Task: estimate the r2SCAN+rVV10 with HSE06 band edges result for a film of orthorhombic InGaN₂ (100) [wurtzite (11-20)] on cubic Si (110).
Answer: valence offset (film less substrate) -1.02 eV and conduction offset (film less substrate) -0.539 eV